Calculations on Ti₃CaBa₂O₉ (Pmm2, No. 25) with r2SCAN yield a total magnetic moment per atom of 0.00 μ_B/atom. Calculations on NaBiTi2O6 (R3) with r2SCAN yield a total magnetic moment per atom of 0.00 μ_B/atom.